Calculated properties

Formula, Space group, System, Theory, Remark, Result
CaNb2O6, P2_1/c, "temperature: 300, grain: 20, mass of: Ca, mass: 87.6", "Boltzmann equation in r2SCAN, with Ca's mass set to 87.6", -, "mean lattice thermal conductivity at 300 K by the Boltzmann equation in r2SCAN, with one element's mass changed 4.07 W/(m K); lattice thermal conductivity in its best direction at 300 K by the Boltzmann equation in r2SCAN, with one element's mass changed 5.54 W/(m K); lattice thermal conductivity in its worst direction at 300 K by the Boltzmann equation in r2SCAN, with one element's mass changed 3.33 W/(m K); ratio of the best direction's lattice thermal conductivity to the worst's at 300 K by the Boltzmann equation in r2SCAN, with one element's mass changed 1.66; mean lattice thermal conductivity with one isotope of each element at 300 K by the Boltzmann equation in r2SCAN, with one element's mass changed 4.09 W/(m K); mean width of the phonons, as a share of their frequency, at 300 K by the Boltzmann equation in r2SCAN, with one element's mass changed 2.49 %"
HgGaSbTe, R3m, "temperature: 300, mass of: Hg, mass: 112.4", "Boltzmann equation in r2SCAN+rVV10, with Hg's mass set to 112.4", without scattering by electrons, "mean lattice thermal conductivity at 300 K by the Boltzmann equation in r2SCAN, with one element's mass changed 2.17 W/(m K); lattice thermal conductivity in its best direction at 300 K by the Boltzmann equation in r2SCAN, with one element's mass changed 2.42 W/(m K); lattice thermal conductivity in its worst direction at 300 K by the Boltzmann equation in r2SCAN, with one element's mass changed 1.67 W/(m K); ratio of the best direction's lattice thermal conductivity to the worst's at 300 K by the Boltzmann equation in r2SCAN, with one element's mass changed 1.45; mean lattice thermal conductivity with one isotope of each element at 300 K by the Boltzmann equation in r2SCAN, with one element's mass changed 2.18 W/(m K); lattice thermal conductivity along a at 300 K by the Boltzmann equation in r2SCAN, with one element's mass changed 2.42 W/(m K)"
Th2N2Se, P-3m1, "temperature: 300, mass of: N, mass: 42.0", "Boltzmann equation in r2SCAN, with N's mass set to 42", -, "mean lattice thermal conductivity at 300 K by the Boltzmann equation in r2SCAN, with one element's mass changed 9.46 W/(m K); lattice thermal conductivity in its best direction at 300 K by the Boltzmann equation in r2SCAN, with one element's mass changed 11.48 W/(m K); lattice thermal conductivity in its worst direction at 300 K by the Boltzmann equation in r2SCAN, with one element's mass changed 5.40 W/(m K); ratio of the best direction's lattice thermal conductivity to the worst's at 300 K by the Boltzmann equation in r2SCAN, with one element's mass changed 2.12; mean lattice thermal conductivity with one isotope of each element at 300 K by the Boltzmann equation in r2SCAN, with one element's mass changed 9.59 W/(m K); mean width of the phonons, as a share of their frequency, at 300 K by the Boltzmann equation in r2SCAN, with one element's mass changed 1.15 %"
Ca2Hf3O8, C2/m, "temperature: 300, mass of: Hf, mass: 40.0", "Boltzmann equation in r2SCAN, with Hf's mass set to 40", -, "mean lattice thermal conductivity at 300 K by the Boltzmann equation in r2SCAN, with one element's mass changed 8.60 W/(m K); lattice thermal conductivity in its best direction at 300 K by the Boltzmann equation in r2SCAN, with one element's mass changed 10.35 W/(m K); lattice thermal conductivity in its worst direction at 300 K by the Boltzmann equation in r2SCAN, with one element's mass changed 6.46 W/(m K); ratio of the best direction's lattice thermal conductivity to the worst's at 300 K by the Boltzmann equation in r2SCAN, with one element's mass changed 1.60; mean lattice thermal conductivity with one isotope of each element at 300 K by the Boltzmann equation in r2SCAN, with one element's mass changed 8.64 W/(m K); mean width of the phonons, as a share of their frequency, at 300 K by the Boltzmann equation in r2SCAN, with one element's mass changed 1.56 %"